First-principles data

Task: estimate the DFT (r2SCAN) result for SrRhCuSb2 (space group P4/nmm, #129).
Answer: principal EFG component V_zz at the Cu site -1.24 ×10²¹ V/m², (V_xx − V_yy)/V_zz at the Cu site 0.00, magnitude of the Cu quadrupole coupling constant 6.59 MHz and highest Cu NQR frequency 3.30 MHz

Q: What does DFT (r2SCAN) give for MgCoSn (space group Pnma, #62)?
A: The principal EFG component V_zz at the Mg site is 2.27 ×10²¹ V/m², the (V_xx − V_yy)/V_zz at the Mg site is 0.76, the magnitude of the Mg quadrupole coupling constant is 10.9 MHz, the highest Mg NQR frequency is 3.01 MHz, the principal EFG component V_zz at the Co site is 2.31 ×10²¹ V/m² and the (V_xx − V_yy)/V_zz at the Co site is 0.33.

Task: estimate the DFT (r2SCAN) result for Ti4Mn3Ru (space group Pmmm).
Answer: principal EFG component V_zz at the Ru site -0.53 ×10²¹ V/m², (V_xx − V_yy)/V_zz at the Ru site 0.61, magnitude of the Ru quadrupole coupling constant 5.94 MHz and highest Ru NQR frequency 1.68 MHz

Q: What does DFT (r2SCAN) give for Ba12Ag6Sn (space group Im-3)?
A: The principal EFG component V_zz at the Ba site is 3.87 ×10²¹ V/m², the (V_xx − V_yy)/V_zz at the Ba site is 0.88, the magnitude of the Ba quadrupole coupling constant is 22.1 MHz, the highest Ba NQR frequency is 12.4 MHz, the principal EFG component V_zz at the Ag site is 7.95 ×10²¹ V/m² and the (V_xx − V_yy)/V_zz at the Ag site is 0.61.

Task: estimate the DFT (r2SCAN) result for La4PdCu (space group P4/mcc, #124).
Answer: principal EFG component V_zz at the Pd site -4.19 ×10²¹ V/m², (V_xx − V_yy)/V_zz at the Pd site 0.00, magnitude of the Pd quadrupole coupling constant 66.8 MHz and highest Pd NQR frequency 20.0 MHz

Q: What does r2SCAN+U+rVV10 give for PbInCrCl6 (space group P312, #149)?
A: The principal EFG component V_zz at the Cr site is 0.03 ×10²¹ V/m², the (V_xx − V_yy)/V_zz at the Cr site is 0.29, the magnitude of the Cr quadrupole coupling constant is 0.111 MHz, the highest Cr NQR frequency is 0.056 MHz, the principal EFG component V_zz at the Cl site is 10.4 ×10²¹ V/m² and the (V_xx − V_yy)/V_zz at the Cl site is 0.87.

Q: What does DFT (r2SCAN) give for Cs2UO2F4 (space group C2/m, #12)?
A: The principal EFG component V_zz at the Cs site is -2.67 ×10²¹ V/m², the (V_xx − V_yy)/V_zz at the Cs site is 0.59, the magnitude of the Cs quadrupole coupling constant is 0.222 MHz, the highest Cs NQR frequency is 0.046 MHz, the principal EFG component V_zz at the U site is 83.6 ×10²¹ V/m² and the (V_xx − V_yy)/V_zz at the U site is 0.50.

Q: What does r2SCAN+rVV10 give for BaSrBiF2 (space group I4mm)?
A: The principal EFG component V_zz at the Ba site is -5.59 ×10²¹ V/m², the (V_xx − V_yy)/V_zz at the Ba site is 0.00, the magnitude of the Ba quadrupole coupling constant is 31.9 MHz, the highest Ba NQR frequency is 15.9 MHz, the principal EFG component V_zz at the Sr site is 1.01 ×10²¹ V/m² and the (V_xx − V_yy)/V_zz at the Sr site is 0.00.